Simulation summary

crystal; symmetry; theory; energy above hull [meV/atom]; cohesive energy [eV/atom]; density [g/cm³]; expt.
Ca₃B₂N₄; #71; DFT (r2SCAN); 93; 5.47; 2.69; Ca3B2N4 (β, cubic, Im-3m): density 2.511 g/cm³ (calculated from X-ray cell)